Computed values

crystal; symmetry; functional; result
Sc₂SnO₄; Immm, No. 71; r²SCAN+rVV10; unit cell volume (14 atoms) 188.7 Å³
Cu₃AuZn₂; C2/m, No. 12; DFT-r2SCAN; "unit cell volume 317.8 Å³; number of formula units Z 4"
C₉H₂₀Br₅N; I-4, No. 82; r²SCAN+rVV10; "cell volume 797.3 Å³; number of atoms in the cell 70"
BaPtAlSi₂; I4mm, No. 107; DFT-r2SCAN; "unit cell volume (Z = 2) 205.8 Å³; volume per atom 20.58 Å³"
Ni₃GeS₂; P6₃/mmc, No. 194; BEEF-vdW; "volume of the conventional unit cell 197.4 Å³; number of atoms in the cell 12"
AlSiCN; P3m1; DFT-r2SCAN; "cell volume 41.56 Å³; number of atoms in the cell 4"
Cr2Ni3O8; Cmce; PBE+U; "volume of the unit cell (52 atoms) 567.3 Å³; volume per atom 10.91 Å³"
ordered In₀.₂₅Ga₀.₇₅P₀.₂₅Sb₀.₇₅; Amm2, No. 38; PET-OMAD-S (machine-learned potential); "volume of the conventional unit cell 442.0 Å³; number of atoms in the cell 16; volume per atom 27.62 Å³"